DFT results

tetragonal Cu2 Mg1 S4 Ti1 (I$\bar{4}$2m), substitutional aluminum on the titanium site by r²SCAN with HSE06 band edges => ε(0/-) − E$_{v}$ 0.16 eV, E$_{c}$ − ε(0/-) 1.79 eV
trigonal Br2 Mg2 Se1 (P$\bar{3}$m1) by r²SCAN+rVV10 => calculated E$_{g}$ 3.6 eV
Gd2S3-type Y2O3 (Pnma) by DFT (r2SCAN) => mean on-site interatomic force constant (IFC) for Y 239 N/m, mean on-site interatomic force constant (IFC) for O 157 N/m
MnU2N3 (Immm) by DFT (r2SCAN) => average Bader volume per Mn atom 10.8 Å³, average Bader volume per U atom 16.9 Å³, average Bader volume per N atom 11.0 Å³
TlS3Br (P-1) by hybrid DFT (HSE06) => calculated E$_{g}$ 2.4 eV
β-Na$_{2}$S$_{2}$ by DFT (r2SCAN) => C$_{11}$ 57.4 GPa, C$_{12}$ 25.1 GPa, C$_{13}$ 9.9 GPa, C$_{33}$ 51.2 GPa, C$_{44}$ 14.5 GPa
orthorhombic V$_{2}$O$_{5}$ (Pmmn) by r²SCAN+rVV10 => electron self-trapping energy 0.14 eV, self-trapped electron level depth 0.49 eV
hexagonal Bi1 Ni1 Y1 (P6$_{3}$mc) by DFT (r2SCAN) => intensity reflection coefficient at 450 nm 44 %, intensity reflection coefficient at 550 nm 49 %, intensity reflection coefficient at 633 nm 53 %, intensity reflection coefficient at 650 nm 53 %
monoclinic Bi1 Ir1 Sr4 (C2/c) by DFT (r2SCAN) => net spin magnetisation including spin-orbit coupling 0.25 μB per formula unit
cubic Na1 O12 Ra4 Sb3 (Im$\bar{3}$m) by r²SCAN shifted to the HSE06 gap => refractive index n (λ → ∞) 1.98, high-frequency dielectric constant 3.91, refractive index at 589 nm 2.02, Abbe number 30, photon energy hν at the 1 per micron onset of direct absorption 3.64 eV, calculated absorption onset energy minus bandgap 0.33 eV
Y8RhIn3 (P63mc) by DFT (r2SCAN) => N(E$_{F}$) 0.12 per eV per atom
triclinic Gd3 Nb1 O7 (P$\bar{1}$) by DFT (r2SCAN) => θ$_{CW}$ -19 K
triclinic C$_{4}$H$_{20}$B$_{4}$Cl$_{2}$P$_{2}$O$_{6}$ (P$\bar{1}$) by MGGAC => calculated E$_{g}$ 4.6 eV
triclinic Ge1 In4 Mg2 Na8 S11 Se4 Sn1 Te1 (P1) by DFT (r2SCAN) => density ρ 4.01 g/cm³, decomposition energy (negative if stable) 63 meV per atom, E$_{coh}$ 3.34 eV/atom
K3PaSi2O8 (P-3m1) by DFT (r2SCAN) => V$_{zz}$ at the Pa nucleus -7.51 ×10²¹ V/m², η$_{Q}$(Pa) 0.00, V$_{zz}$ at the Si nucleus -3.93 ×10²¹ V/m², η$_{Q}$(Si) 0.00
tetragonal Co1 Ga5 U1 (P4/mmm) by hybrid DFT (HSE06) => DOS within ~0.2 eV of E$_{F}$ 0.298 states/eV per atom
orthorhombic BaCl$_{2}$·H$_{2}$O (Pnma) by DFT (r2SCAN) => O NQCC (absolute value) 8.82 MHz, frequency of the uppermost O NQR line 2.41 MHz
CrFeCoAl (F-43m) by DFT (r2SCAN) => real part ε$_{1}$ of the complex permittivity for 633 nm light 6.9, Im(ε) at 633 nm 37
monoclinic Ba5 Sr1 Te6 (C2/m), at a temperature of 600 K by r²SCAN+rVV10 => phonon frequency below which 50% of the heat is carried 44 cm⁻¹, phonon frequency below which 90% of the heat is carried 76 cm⁻¹
trigonal Co1 Cr1 Cu1 F6 (P$\bar{3}$1c) by r²SCAN+U => net magnetic moment μ 0.7 μ_B/atom
tetragonal Co2 Ge2 Lu1 (I4/mmm), uniaxial strain ε = -1.5% along [001] by DFT (LDA) => V/N 14 Å3/atom
rhombohedral Ag1 Lu1 S1 Se1 (R$\bar{3}$m) by RS-DDH => calculated E$_{g}$ 2.2 eV
Y4Au3Zn (P4/mmm) by DFT (r2SCAN) => cell length a 3.583 Å, lattice constant c 14.28 Å, density ρ 9.168 g/cm³, mean nearest-neighbour distance 3.086 Å, min. Au–1NN distance 3.070 Å, longest Au bond length in the first coordination shell 3.635 Å
Au (Im-3m), Be substituting for Au, 1 in 32 by DFT (r2SCAN) => cell length a 3.265 Å, mean dopant–neighbour distance over the 8 closest atoms 2.608 Å, relative variation of the volume per atom -1.229 %